Computed values

## monoclinic Sr3LaC2N4F5 (Cm, #8)
r²SCAN+U, scaled to measurement results
energy of Mn²⁺'s emission from r2SCAN+U: 2.02 eV

## MgZnGaS3Cl (P21/c)
r²SCAN+U, scaled to measurement results
energy of Mn²⁺'s emission from r2SCAN+U: 1.61 eV

## orthorhombic Mg3Cs4Cl10 (Cmce, #64)
r²SCAN+U, scaled to measurement results
energy of Mn²⁺'s emission from r2SCAN+U: 1.99 eV

## orthorhombic AlMgCsF6 (Imma, #74)
r²SCAN+U, scaled to measurement results
energy of Mn²⁺'s emission from r2SCAN+U: 1.99 eV

## cubic Lu2Sr3Si3O12 (Ia-3d, #230)
r²SCAN+U, scaled to measurement results
energy of Mn²⁺'s emission from r2SCAN+U: 1.79 eV

## monoclinic Ga2YLaCa2O8 (P21/m, #11)
r²SCAN+U, scaled to measurement results
energy of Mn²⁺'s emission from r2SCAN+U: 1.88 eV